Calculated properties

Task: estimate the r2SCAN+U+rVV10 result for CoGaBrCl4 in P-1.
Answer: convex hull distance ΔE_hull 50 meV atom⁻¹ and ρ 3.15 g/cc

Task: estimate the r2SCAN meta-GGA result for Ba6PtAgIn in P312.
Answer: convex hull distance ΔE_hull 91 meV atom⁻¹, atomisation energy per atom 2.95 eV atom⁻¹, ρ 4.53 g/cc and formation energy with SOC -0.359 eV atom⁻¹

Q: What does r2SCAN meta-GGA give for monoclinic Tl2CdP2O7 in C2/c?
A: The convex hull distance ΔE_hull is 0.0 meV atom⁻¹, the atomisation energy per atom is 4.61 eV atom⁻¹, the ρ is 6.56 g/cc and the formation energy with SOC is -1.923 eV atom⁻¹.

Q: What does r2SCAN meta-GGA give for trigonal PbZrV2O8 in P-3m1?
A: The convex hull distance ΔE_hull is 32 meV atom⁻¹, the atomisation energy per atom is 6.03 eV atom⁻¹, the ρ is 4.62 g/cc and the formation energy with SOC is -2.615 eV atom⁻¹.

Task: estimate the r2SCAN+rVV10 result for TcI3Cl in C2/m.
Answer: convex hull distance ΔE_hull 37 meV atom⁻¹, atomisation energy per atom 2.85 eV atom⁻¹, ρ 5.27 g/cc and formation energy with SOC -0.379 eV atom⁻¹

Q: What does r2SCAN meta-GGA give for monoclinic BaSrSiO4 in P21/m?
A: The convex hull distance ΔE_hull is 67 meV atom⁻¹, the atomisation energy per atom is 6.07 eV atom⁻¹ and the ρ is 4.72 g/cc.

Task: estimate the r2SCAN meta-GGA result for rhombohedral KTl2Rh3F12 in R-3m.
Answer: convex hull distance ΔE_hull 3 meV atom⁻¹, atomisation energy per atom 3.79 eV atom⁻¹, ρ 5.73 g/cc and formation energy with SOC -2.002 eV atom⁻¹

Q: What does r2SCAN meta-GGA give for Cd3BeO4 in Pmn21?
A: The convex hull distance ΔE_hull is 107 meV atom⁻¹, the atomisation energy per atom is 3.88 eV atom⁻¹ and the ρ is 6.46 g/cc.

Q: What does r2SCAN+rVV10 give for triclinic C6H8N2O3 in P-1?
A: The convex hull distance ΔE_hull is 221 meV atom⁻¹, the atomisation energy per atom is 4.75 eV atom⁻¹ and the ρ is 1.52 g/cc.

Q: What does r2SCAN+rVV10 give for Ag3Sc3TiTe8 in R-3m?
A: The convex hull distance ΔE_hull is 77 meV atom⁻¹, the atomisation energy per atom is 3.97 eV atom⁻¹, the total density of states (TDOS) at EF is 0.06 per eV per atom, the ρ is 6.15 g/cc and the formation energy with SOC is -0.826 eV atom⁻¹.

Q: What does r2SCAN+rVV10 give for tetragonal RbKSnCl4 in I4mm?
A: The convex hull distance ΔE_hull is 93 meV atom⁻¹, the atomisation energy per atom is 3.26 eV atom⁻¹, the ρ is 2.66 g/cc and the formation energy with SOC is -1.764 eV atom⁻¹.

Task: estimate the r2SCAN+rVV10 result for orthorhombic Cs5AsS4Cl2 in Amm2.
Answer: convex hull distance ΔE_hull 80 meV atom⁻¹, atomisation energy per atom 3.27 eV atom⁻¹ and ρ 3.37 g/cc